DFT results

Task: estimate the r²SCAN result for tetragonal RuIrCu (space group P4/nmm).
Answer: quadrupole coupling size (Cu) 4.32 MHz and highest NQR line (Cu) 2.16 MHz

Q: What does r²SCAN give for tetragonal Cu15Ga4Si (space group P4/mmm)?
A: The electrons per atom (filled shells, Si 3p) is 3.4 and the band centre from the Fermi level (filled shells, Si 3p) is -4.47 eV.

Q: What does r²SCAN give for monoclinic La2Rh2Au3 (space group C2/m)?
A: The volume is 21 Å³/atom.

Q: What does HSE06 give for trigonal Ba3HfZrTiO9 (space group P3m1) (-1% equibiaxial strain in (0001))?
A: The calculated smallest direct gap is 4.333 eV, the energy relative to the unstrained cell is 3.097 meV/atom and the mean in-plane stress, positive in tension is -3.609 GPa.

Task: estimate the HSE06 result for rhombohedral CsRb2Au3Bi2 (space group R-3m).
Answer: calculated band gap 1.5 eV

Task: estimate the Boltzmann transport with scattering in proportion to the density of states (r²SCAN's bands fitted to HSE06's, with spin-orbit coupling) result for GeTe (space group P63mc).
Answer: Seebeck coefficient without doping at 300 K, with scattering in proportion to the density of states 49 μV/K, Seebeck coefficient with 10²⁰ electrons per cm³ at 300 K, with scattering in proportion to the density of states -33 μV/K and Seebeck coefficient with 10²⁰ holes per cm³ at 300 K, with scattering in proportion to the density of states 7 μV/K

Q: What does r²SCAN give for CaLa3Au2 (space group Pmc21)?
A: The elastic constant (C44) is 11.0 GPa, the elastic constant (C55) is 20.3 GPa and the elastic constant (C66) is 16.9 GPa.

Q: What does r²SCAN give for orthorhombic Ba3ScInN4 (space group Pnna)?
A: The formation energy is -0.9 eV/atom.

Task: estimate the r²SCAN result for Ge2SnS2Te (space group P3m1).
Answer: mean electron effective mass 0.24 m_e

Task: estimate the r²SCAN+rVV10 result for rhombohedral KTlSr2Br6 (space group R3).
Answer: field gradient Vzz (K) 0.75 ×10²¹ V/m², field gradient's asymmetry (K) 0.00, quadrupole coupling size (K) 1.09 MHz, highest NQR line (K) 0.545 MHz, field gradient Vzz (Tl) 4.15 ×10²¹ V/m² and field gradient's asymmetry (Tl) 0.00

Task: estimate the HSE06 result for BaAl2O4 (space group P6322) (+1.2% uniaxial strain along [0001]) (remark: doubtful).
Answer: hole mass (harmonic mean over directions) 2.067 m_e

Task: estimate the r²SCAN result for trigonal La6MgGe2S14 (space group P3).
Answer: highest phonon frequency 438 cm-1, highest longitudinal phonon frequency at gamma 438 cm-1, mean phonon frequency 196 cm-1, Debye temperature of the mean phonon frequency 375 K, widest phonon gap 40 cm-1 and zero point energy 36.4 meV/atom

Task: estimate the r²SCAN result for the orthorhombic sodium trithiophosphate(010) surface (space group Cmc21) (top layer Na2S, then NaS2).
Answer: surface energy 0.2 J/m2

Task: estimate the r²SCAN result for tetragonal V6WRu (space group I4/mmm).
Answer: net magnetic moment 0.0 μB/atom

Task: estimate the r²SCAN result for tetragonal ScNi2RhB (space group P4/mmm).
Answer: resistivity times mean free path along worst axis 12.8 ×10⁻¹⁶ Ω m²

Task: estimate the HSE06 result for rhombohedral V6C3P (space group R3).
Answer: density of states within about 0.2 eV of the Fermi level 0.368 states/eV per atom

Task: estimate the r²SCAN+rVV10 result for cubic In7GaP8 (space group F-43m).
Answer: bulk modulus 72 GPa

Q: What does r²SCAN give for CuCrHfSe4 (space group Imma)?
A: The sizes of spin moments (with spin-orbit coupling, Cr) is 2.95 μB.

Task: estimate the r²SCAN+U result for the orthorhombic BaMn2O3(001) surface (space group Immm) (top layer BaO, then Mn, from the bulk band edges).
Answer: surface ionization energy 2.4 eV

Task: estimate the r²SCAN result for orthorhombic CaCu5In2 (space group Immm).
Answer: permittivity at 633 nm (ε1) -17 and permittivity at 633 nm (ε2) 10

Q: What does r²SCAN give for La4CoInTe (space group Cmcm)?
A: The electrons per atom (filled shells, In 5s) is 1.3, the band centre from the Fermi level (filled shells, In 5s) is -5.11 eV, the electrons per atom (filled shells, In 5p) is 2.4, the band centre from the Fermi level (filled shells, In 5p) is -0.93 eV, the electrons per atom (filled shells, Te 5s) is 1.7 and the band centre from the Fermi level (filled shells, Te 5s) is -12.05 eV.

Q: What does r²SCAN with spin–orbit coupling give for monoclinic gold(III) phosphate (space group C2/c)?
A: The valence spin splitting is 0.00 meV, the valence spin splitting coefficient α is 0.00 eV Å, the conduction spin splitting is 0.00 meV and the conduction spin splitting coefficient α is 0.00 eV Å.

Q: What does r²SCAN give for orthorhombic Ta4NiP (space group Cccm)?
A: The density is 14.60 g/cm³, the energy above competing phases is 6 meV/atom, the cohesive energy is 7.27 eV/atom and the states at Fermi level is 0.63 per eV per atom.

Q: What does r²SCAN give for tetragonal TlSmMo2O8 (space group P4/nnc) (remark: 4f levels left out)?
A: The calculated band gap is 3.8 eV.

Task: estimate the GGA-PBEsol result for monoclinic HgZnSSe (space group Pm) (remark: doubtful: the gap is so narrow that the bands may be crossed or inverted).
Answer: calculated smallest direct gap 0.028 eV

Q: What does r²SCAN+U give for monoclinic potassium tetrafluorocobaltate(II) (space group C2/m)?
A: The nearest neighbours (Co–F) is 2.03 Å and the nearest neighbours (K–F) is 2.61 Å.

Q: What does DD-RSH-CAM give for tetragonal silicon tetrabromide (space group I-42m) (pressurized to 4 GPa)?
A: The calculated smallest direct gap is 6.590 eV.

Task: estimate the r²SCAN result for Mg3Ag3Ga2 (space group P-62m).
Answer: bulk modulus 67 GPa

Task: estimate the r²SCAN+D4 result for trigonal LiBiSeI2 (space group P3m1).
Answer: formation energy -0.8 eV/atom

Q: What does r²SCAN give for Y2Au3InAl4 (space group P-4m2)?
A: The reflectance (450 nm) is 48 %, the reflectance (550 nm) is 49 %, the reflectance (633 nm) is 47 % and the reflectance (650 nm) is 47 %.

Task: estimate the r²SCAN result for tetragonal KHfSb (space group P4/nmm).
Answer: bulk modulus 27 GPa

Q: What does SG4 give for hexagonal YMoC2 (space group P63/mmc)?
A: The calculated band gap is 0.0 eV.